Simulation summary

CoPd2S4 [Imma] by r²SCAN => unit cell volume 469.0 Å³, number of formula units Z 4
MgLaRu2Ge2 (magnesium lanthanum ruthenium germanide) [P4mm] by r²SCAN => unit cell volume (6 atoms) 119.8 Å³, volume per atom 19.96 Å³